1. VMo15 (Cmmm): r²SCAN electronic DOS at the Fermi energy 0.50 per eV per atom
2. C30H32N4O2S2 (P-1): r2SCAN+rVV10 ΔE_hull 184 meV atom⁻¹, E_coh 4.90 eV/atom, density 1.40 g/cm3
3. CaHfN2 (P4/nmm): DSH calculated minimum direct band gap 3.201 eV
4. Ni3In2S2 shandite: r²SCAN modulus of elasticity in shear 41 GPa, E 105 GPa
5. Ni2ScSbO6 (R3): r2SCAN+U Sb NQCC (absolute value) 17.3 MHz, max. NQR freq. (Sb) 5.19 MHz
6. WOCl4 (I4): r2SCAN+rVV10 and r2SCAN αe 2.11, electron polaron binding energy Ep 106 meV, electron polaron effective mass 3.8 m0, Fröhlich polaron coupling constant for holes 4.02, average longitudinal optical (LO) phonon energy 47 meV
7. D03 Fe3Si(100)/cubic ZnGa2O4(100): r2SCAN+rVV10 minimum interfacial distance 1.92 angstrom, interface dipole Δ -1.38 eV
8. HfGeS (P4/nmm): r²SCAN (remark: without LO-TO splitting) highest-frequency Γ mode without LO–TO splitting 307 cm^-1
9. Zr3Ni2RhZn3 (P-62m): r²SCAN second-order elastic constant C11 214 GPa, second-order elastic constant C12 127 GPa, second-order elastic constant C13 124 GPa, second-order elastic constant C33 157 GPa, second-order elastic constant C44 66.3 GPa
10. Rb2AgTlF6 (C2/m), +1% uniaxial strain along [100]: HSE longest center-to-vertex distance in the F coordination polyhedron 2.472 angstrom, average transverse strain -0.372 %
11. TaCO4 (Immm): r2SCAN+rVV10 ΔHf -2.19 eV/atom
12. SrPdV2O8 (P-3m1): r²SCAN V–O nearest-neighbor distance 1.63 angstrom, Pd–O nearest-neighbor distance 1.96 angstrom, Sr–O nearest-neighbor distance 2.61 angstrom